Simulation summary

Formula & Symmetry & Case & Method & Remark & Result \\
\hline
Cs$_2$Rb$_2$KCuSb$_2$ & R$\bar{3}$m & - & DFT (LDA) & doubtful: it includes the strain energy of another functional's geometry & E$_{form}$ -0.41 eV/atom \\
TiNbGaN & P$\bar{6}$m2 & - & DFT-r2SCAN & - & λ at the reflectance dip 650 nm; reflectance at the dip 48 % \\
NiHf(BO3)2 & R-3 & neutral O vacancy & DFT-r2SCAN & - & change in net magnetic moment per vacancy 0.00 Bohr magnetons \\
CrMo$_3$C$_2$N$_2$ & P3m1 & - & DFT-r2SCAN & - & cell parameter a 2.833 angstrom; c-axis length 11.12 angstrom; mass per unit volume 8.413 g cm⁻³; mean nearest-neighbor separation 2.121 angstrom \\
D03 LaMg$_3$(100)/tetragonal LaOF(100) interface & - & - & r2SCAN+rVV10 with HSE06 band edges & this method failed a lab check: a barrier's change between two metals on one substrate & electron injection barrier 1.78 eV; hole injection barrier 4.61 eV \\
ScPSe$_3$S & P$\bar{1}$ & Se vacancy, Wyckoff position 2i (0.12, 0.54, 0.79) & r2SCAN+rVV10 with HSE06 band edges & further charges may be stable & number of unpaired spins in charge state +2 0.00; number of unpaired spins in charge state +1 1; number of unpaired spins in charge state 0 0.00 \\
skutterudite Rh$_2$Ge$_3$Se$_3$ & - & Se vacancy, 18f site at (0.02, 0.19, 0.33) & r2SCAN with HSE06 band edges & - & transition level ε(0/-) measured from the VBM 0.71 eV; transition level ε(0/-) measured down from the CBM 0.26 eV \\
Ag6GeO4(SO4) & I41/amd & - & DFT-HSE06 & - & net spin moment 0.00 Bohr magnetons per atom \\